Computed values

LaCrCl$_2$F$_4$ (space group I4/mmm), ε$_{biax}$ = +2% in the (001) plane
functional: PBEsol+SOC
maximum site-projected spin moment: 2.791 μB
maximum absolute m$_{orb}$ over all atomic sites: 0.046 μB

Ru$_3$InSiGe (space group I4/mmm)
functional: PET-OMat-S (machine-learned potential)
formation energy: -0.26 eV/atom